DFT results

We ran r²SCAN+U on monoclinic lanthanum manganese fluoride (LaMnF5) (No. 15) and found that its ΘCW is -25 K.
We ran r²SCAN+U+rVV10 on CsCuCl3 (P6122) and found that its ΘCW is 13 K. Experiment gives it a Curie-Weiss temperature of 3 K (single crystal).
We ran r²SCAN+U on orthorhombic Mn2O3(OH) (No. 26) and found that its ΘCW is -33 K.
We ran r²SCAN+rVV10 on monoclinic C5H9Br4FeN2 (No. 4) and found that its ΘCW is -30 K.
When monoclinic lithium magnesium ruthenium oxide (Li3Mg2RuO6) (No. 12) is calculated with r2SCAN, the ΘCW is -106 K. In the lab, Li3Mg2RuO6 (ordered NaCl type, Fddd) shows a Curie-Weiss temperature of -109 K (Curie-Weiss law above 100 K).
We ran r2SCAN on trigonal CrSeS (No. 164) and found that its ΘCW is -1020 K.
When cubic barium gallium ruthenium oxide (Ba2GaRuO6) (No. 225) is calculated with r2SCAN, the ΘCW is -228 K.
When monoclinic europium platinum bromide (EuPtBr6) (No. 15) is calculated with r²SCAN+U, the ΘCW is 0.49 K.